Crystal, Symmetry, System, Theory, Remark, Result
GaN₄PZn₂, I4̄, "Nᵢ center, Δμ from equilibrium with the host's decomposition products", r2SCAN with HSE06 band edges, -, formation energy with Fermi level at valence band top (charge +1) 3.82 eV; formation energy with Fermi level at valence band top (charge 0) 5.73 eV; formation energy with Fermi level at valence band top (charge -1) 8.48 eV
rock-salt SrO, Fm-3m, "interstitial Li, in the growth that favours it most", r2SCAN with HSE06 band edges, -, formation energy with Fermi level at valence band top (charge +1) -2.06 eV; formation energy with Fermi level at valence band top (charge 0) 2.71 eV
RbCdCl3, Pnma, "interstitial Rb, in the growth that favours it most", r2SCAN+rVV10 with HSE06 band edges, further charges may be stable, formation energy with Fermi level at valence band top (charge +1) -0.56 eV; formation energy with Fermi level at valence band top (charge 0) 3.49 eV
gallium arsenide, -, "Tiᵢ center, at the defect's most favorable μ limit", r2SCAN with HSE06 band edges, further charges may be stable, formation energy with Fermi level at valence band top (charge +4) 2.21 eV; formation energy with Fermi level at valence band top (charge +3) 1.78 eV; formation energy with Fermi level at valence band top (charge +2) 1.70 eV; formation energy with Fermi level at valence band top (charge +1) 2.14 eV
cubic cesium potassium antimonide, -, "Sm_K center, at the defect's most favorable μ limit", r2SCAN+rVV10 with HSE06 band edges, further charges may be stable, formation energy with Fermi level at valence band top (charge +2) -1.00 eV; formation energy with Fermi level at valence band top (charge +1) 0.23 eV
ordered AgIn₀.₅Al₀.₅Se₂, I4̄, "In_Ag center, Wyck. 2a, frac. coords. 0 0 0, most defect-favoring growth limit", r2SCAN+rVV10 with HSE06 band edges, -, formation energy with Fermi level at valence band top (charge +2) -0.94 eV; formation energy with Fermi level at valence band top (charge 0) 1.65 eV
GST124, R3m, "Sbᵢ center, at the defect's most favorable μ limit", r2SCAN+rVV10 with HSE06 band edges, further charges may be stable, formation energy with Fermi level at valence band top (charge +3) 1.03 eV; formation energy with Fermi level at valence band top (charge +2) 1.28 eV; formation energy with Fermi level at valence band top (charge +1) 1.54 eV; formation energy with Fermi level at valence band top (charge 0) 1.94 eV
Se₂TeY₂, Immm, "N_Te center, at the defect's most favorable μ limit", r2SCAN+rVV10 with HSE06 band edges, further charges may be stable, formation energy with Fermi level at valence band top (charge 0) 3.65 eV; formation energy with Fermi level at valence band top (charge -1) 3.96 eV
Li₅O₄Tl, P4₂/nmc, "Mg_Li center, 8f site at (0.12, 0.88, 0.25), most favorable growth conditions for the defect", r2SCAN with HSE06 band edges, further charges may be stable, formation energy with Fermi level at valence band top (charge +1) -1.67 eV
Dy₂OS₂, Pnma, "Sm_Dy center, Wyckoff position 4c at (0.04, 0.25, 0.21), growth conditions giving the defect its lowest formation energy", r2SCAN with HSE06 band edges, -, formation energy with Fermi level at valence band top (charge +1) 0.04 eV; formation energy with Fermi level at valence band top (charge 0) 0.14 eV
InIrMgZr, F4̄3m, "Ga_In center, at the defect's most favorable μ limit", r2SCAN with HSE06 band edges, -, formation energy with Fermi level at valence band top (charge 0) 0.15 eV
Al₆Cd₄MoO₁₆, I4̄3m, "Al_Cd center, at the defect's most favorable μ limit", r2SCAN with HSE06 band edges, further charges may be stable, formation energy with Fermi level at valence band top (charge +1) -2.16 eV; formation energy with Fermi level at valence band top (charge 0) 2.43 eV
CuHoS₂, Pnma, "F_S center, Wyckoff position 4c at (0.3, 0.25, 0.26), growth conditions giving the defect its lowest formation energy", r2SCAN with HSE06 band edges, -, formation energy with Fermi level at valence band top (charge +1) 0.26 eV; formation energy with Fermi level at valence band top (charge 0) 2.76 eV; formation energy with Fermi level at valence band top (charge -1) 4.88 eV
La₃S₆Sb, Cmc2₁, "V_S center, Wyckoff position 8b at (0.16, 0.24, 0.78), most favourable chemical potential limit for the defect", r2SCAN+rVV10 with HSE06 band edges, further charges may be stable, formation energy with Fermi level at valence band top (charge 0) 1.73 eV
Cs3Tb2DyS6, C2/m, "Dy vacancy, in the growth that favours it most", r2SCAN+rVV10 with HSE06 band edges, further charges may be stable, formation energy with Fermi level at valence band top (charge +3) 1.57 eV; formation energy with Fermi level at valence band top (charge +2) 2.14 eV; formation energy with Fermi level at valence band top (charge +1) 2.54 eV; formation energy with Fermi level at valence band top (charge 0) 4.04 eV; formation energy with Fermi level at valence band top (charge -1) 4.96 eV; formation energy with Fermi level at valence band top (charge -2) 6.13 eV
BaCaP₂Zn, Cmc2₁, "Ba_Ca center, at the defect's most favorable μ limit", r2SCAN+rVV10 with HSE06 band edges, -, formation energy with Fermi level at valence band top (charge 0) 0.91 eV
Br₆SrTh, Pmma, "La_Sr center, at the defect's most favorable μ limit", r2SCAN+rVV10 with HSE06 band edges, "further charges may be stable; Its formation energy is below zero at every Fermi level, so either the crystal takes up this defect in bulk, or a competing phase that would limit it isn't listed", formation energy with Fermi level at valence band top (charge +1) -3.32 eV; formation energy with Fermi level at valence band top (charge 0) -0.15 eV
ScF3, Pm-3m, "Ti on Sc's site, in the growth that favours it most", r2SCAN with HSE06 band edges, -, formation energy with Fermi level at valence band top (charge +1) -5.46 eV; formation energy with Fermi level at valence band top (charge 0) 0.15 eV; formation energy with Fermi level at valence band top (charge -1) 7.84 eV
aluminum nitride, -, "Na_Al center, at the defect's most favorable μ limit", r2SCAN with HSE06 band edges, further charges may be stable, formation energy with Fermi level at valence band top (charge -1) 6.72 eV; formation energy with Fermi level at valence band top (charge -2) 8.99 eV
ordered Hg₀.₂₅Cd₀.₇₅Cl₂, R3̄m, "Li_Cd center, Δμ from equilibrium with the host's decomposition products", r2SCAN+rVV10 with HSE06 band edges, further charges may be stable, formation energy with Fermi level at valence band top (charge +1) 1.84 eV; formation energy with Fermi level at valence band top (charge 0) 1.36 eV; formation energy with Fermi level at valence band top (charge -1) 2.58 eV
kesterite Ag2ZnGeS4, I-4, "V on Zn's site, in the growth that favours it most", r2SCAN with HSE06 band edges, -, formation energy with Fermi level at valence band top (charge +3) -0.06 eV; formation energy with Fermi level at valence band top (charge +2) -0.57 eV; formation energy with Fermi level at valence band top (charge +1) -0.45 eV; formation energy with Fermi level at valence band top (charge 0) 1.04 eV; formation energy with Fermi level at valence band top (charge -1) 3.47 eV; formation energy with Fermi level at valence band top (charge -2) 6.04 eV
high-pressure clinoenstatite (MgSiO3), C2/c, "interstitial Mg, in the growth that favours it most", r2SCAN with HSE06 band edges, further charges may be stable, formation energy with Fermi level at valence band top (charge +2) -3.42 eV; formation energy with Fermi level at valence band top (charge +1) 1.24 eV; formation energy with Fermi level at valence band top (charge 0) 5.13 eV
Ba2Ti4O9F2, C2/m, "F on O's site, site 4i at 0.12 0 0.35, in the growth that favours it most", r2SCAN with HSE06 band edges, further charges may be stable, formation energy with Fermi level at valence band top (charge +1) -3.36 eV
Ba2MgGa2P4, C2/m, "La on Ba's site, in the growth that favours it most", r2SCAN with HSE06 band edges, -, formation energy with Fermi level at valence band top (charge +1) 0.18 eV; formation energy with Fermi level at valence band top (charge 0) 1.08 eV
silver indium tungstate, P2/c, "In_Ag center, at the defect's most favorable μ limit", r2SCAN with HSE06 band edges, further charges may be stable, formation energy with Fermi level at valence band top (charge +2) -2.80 eV; formation energy with Fermi level at valence band top (charge +1) -0.24 eV; formation energy with Fermi level at valence band top (charge 0) 2.29 eV
CdGeO₅Pt, C2/c, "F_O center, 4e site (0, 0.09, 0.25), in equilibrium with the decomposition products of the host", r2SCAN with HSE06 band edges, -, formation energy with Fermi level at valence band top (charge +1) 0.40 eV; formation energy with Fermi level at valence band top (charge 0) 2.15 eV; formation energy with Fermi level at valence band top (charge -1) 3.98 eV
S₄Sn₃Sr, Pm, "In_Sn center, Wyckoff position 1b at (0.72, 0.5, 0.24), most favourable chemical potential limit for the defect", r2SCAN+rVV10 with HSE06 band edges, further charges may be stable, formation energy with Fermi level at valence band top (charge +1) 0.61 eV; formation energy with Fermi level at valence band top (charge 0) 0.71 eV; formation energy with Fermi level at valence band top (charge -1) 0.82 eV
N₃ScW, P2₁/m, "Nᵢ center, Δμ from equilibrium with the host's decomposition products", r2SCAN with HSE06 band edges, further charges may be stable, formation energy with Fermi level at valence band top (charge -3) 9.42 eV
palladium diselenide, P2₁/c, "S_Se center, at the defect's most favorable μ limit", r2SCAN+rVV10 with HSE06 band edges, -, formation energy with Fermi level at valence band top (charge 0) 0.09 eV
CaAl2SiO6, Cc, "interstitial H, in the growth that favours it most", r2SCAN with HSE06 band edges, -, formation energy with Fermi level at valence band top (charge +1) -2.19 eV; formation energy with Fermi level at valence band top (charge -1) 6.59 eV
Ba₃S₂Se₅Th, Imm2, "V_Th center, at the defect's most favorable μ limit", r2SCAN+rVV10 with HSE06 band edges, further charges may be stable, formation energy with Fermi level at valence band top (charge -2) 5.88 eV; formation energy with Fermi level at valence band top (charge -3) 7.53 eV; formation energy with Fermi level at valence band top (charge -4) 9.26 eV
Ag₂MgSiTe₄, I4̄2m, "Li_Mg center, at the defect's most favorable μ limit", r2SCAN+rVV10 with HSE06 band edges, -, formation energy with Fermi level at valence band top (charge 0) 0.54 eV; formation energy with Fermi level at valence band top (charge -1) 0.62 eV